DFT results

Crystal; Method; Remark; Binding energy between the layers [meV/Å^2]; Separation between the two sheets [Å]; Interfacial dipole shift [eV]
1L-W0.75Mo0.25Te2/1L-ZrSe2; r2SCAN+rVV10; unreliable, as it has next to no gap; 15.8; 3.62; -0.222